* In3GaN3Sb in Pmm2: HSE06 volume of the conventional unit cell (Z = 1) 141.2 Å³
* HfNb3Si2Ge2 in Pm: rev-vdW-DF2 volume of the conventional unit cell 133.9 Å³, number of formula units Z 1
* Mo3S4 in R-3: PBEsol volume of the unit cell (hexagonal axes, 42 atoms) 783.5 Å³
* CdCuTeF in P4/nmm: LDA unit cell volume (8 atoms) 134.7 Å³, volume per atom 16.83 Å³